SrMgO2 (P3121), on the lattice of BaMgO2 by DFT-r2SCAN => average nearest-neighbor distance ⟨dNN⟩ 2.141 Å, mean Sr-site bond distance (CN = 4) 2.605 Å
Ba5Se4Te (#87), at the lattice parameters of Sr5Se4Te by DFT-r2SCAN => average nearest-neighbor distance ⟨dNN⟩ 3.133 Å, mean Ba-site bond distance (CN = 6) 3.184 Å
AlSiO3 (P-31m), +1.5% biaxial strain in the (0001) plane, other dimensions held by DFT-HSE06 => average nearest-neighbor distance ⟨dNN⟩ 1.719 Å, minimum first-shell coordination distance d_min of O 1.671 Å, distance from O to its farthest first-shell neighbor 1.671 Å
SrZn2Al5 (Immm), (010) surface, 14.6 Å film by DFT-r2SCAN => average nearest-neighbor distance ⟨dNN⟩ 2.639 Å, slab thickness between the outermost nuclei 13.54 Å, separation of the closest pair of atoms 2.511 Å
wurtzite ZnS (P63mc), +1.5% shear strain between [0001] and [11-20] by DFT-r2SCAN => average nearest-neighbor distance ⟨dNN⟩ 2.331 Å, minimum first-shell coordination distance d_min of Zn 2.331 Å, distance from Zn to its farthest first-shell neighbor 2.336 Å
Pb2MgS3 (#164), at the lattice parameters of Pb2CdS3 by DFT-r2SCAN => average nearest-neighbor distance ⟨dNN⟩ 2.855 Å, mean Mg-site bond distance (CN = 6) 2.739 Å
Ni (#225), (111) face, 10.0 Å thick film by DFT-PBEsol => average nearest-neighbor distance ⟨dNN⟩ 2.431 Å, slab thickness between the outermost nuclei 7.939 Å, separation of the closest pair of atoms 2.427 Å
BaCaPt (#129), (101) face, 12.2 Å thick film by DFT-r2SCAN => average nearest-neighbor distance ⟨dNN⟩ 3.026 Å, slab thickness between the outermost nuclei 11.85 Å, separation of the closest pair of atoms 2.704 Å
Sr2HfSnO6 (#87), (100) face, 8.5 Å thick film by DFT-r2SCAN => average nearest-neighbor distance ⟨dNN⟩ 2.106 Å, slab thickness between the outermost nuclei 7.821 Å, separation of the closest pair of atoms 1.918 Å
MnTi2Se4 (C2/m), spins up-up-down by DFT-PBEsol => average nearest-neighbor distance ⟨dNN⟩ 2.533 Å
In3AlAs2Bi2 (#156), at the lattice parameters of In3AlAs2Sb2 by DFT-r2SCAN => average nearest-neighbor distance ⟨dNN⟩ 2.644 Å, mean Bi-site bond distance (CN = 4) 2.807 Å
Al2PAsO8 (Cmmm), on the lattice of Al2PSbO8 by DFT-r2SCAN => average nearest-neighbor distance ⟨dNN⟩ 1.797 Å, mean As-site bond distance (CN = 6) 1.879 Å
Nb2FePtSn2 (I-42d), +3% biaxial strain in the (100) plane, other dimensions held by DFT-HSE06 => average nearest-neighbor distance ⟨dNN⟩ 2.639 Å, minimum first-shell coordination distance d_min of Sn 2.644 Å, distance from Sn to its farthest first-shell neighbor 3.328 Å
BaCu2Al (R-3m), (10-10) surface, 7.4 Å film by DFT-PBEsol => average nearest-neighbor distance ⟨dNN⟩ 2.592 Å, slab thickness between the outermost nuclei 6.051 Å, separation of the closest pair of atoms 2.378 Å
Ni5Co2SiGe3 (P3m1), +5.4% shear strain between [1-100] and [11-20] by DFT-r2SCAN => average nearest-neighbor distance ⟨dNN⟩ 2.304 Å, minimum first-shell coordination distance d_min of Co 2.237 Å, distance from Co to its farthest first-shell neighbor 2.694 Å
Ta3MoN4 (#10), (110) face, 10.0 Å thick film by DFT-PBEsol => average nearest-neighbor distance ⟨dNN⟩ 2.140 Å, slab thickness between the outermost nuclei 8.765 Å, separation of the closest pair of atoms 2.073 Å